r²SCAN run on MgIn7 (Fm-3m) finished: unit cell volume (32 atoms) = 810.2 Å³
r²SCAN run on tetragonal Au6 Nd1 Si2 (P4/mmm, #123) finished: conventional cell volume (Z = 1) = 165.5 Å³
r²SCAN run on MgIr2Ga4 (P4/mmm) finished: conventional cell volume = 110.0 Å³, number of formula units Z = 1
r²SCAN0 run on Nb3Ir (Pm-3n) finished: cell volume V (Z = 2) = 134.9 Å³, volume per atom = 16.86 Å³
LDA run on insizwaite (PtBi2) finished: unit-cell volume (Z = 4) = 295.1 Å³
optB88-vdW run on tetragonal Nb2 Ni1 Pt1 (P4/mmm, #123) finished: unit cell volume (4 atoms) = 61.83 Å³, volume per atom = 15.46 Å³
r²SCAN+U run on triclinic Ba4 Co3 Nb1 O12 (P1, #1) finished: unit cell volume = 257.8 Å³, number of formula units Z = 1
r²SCAN run on trigonal Ba3 Cu2 Se4 Sr1 (P3, #143) finished: unit cell volume (80 atoms) = 2429 Å³, volume per atom = 30.36 Å³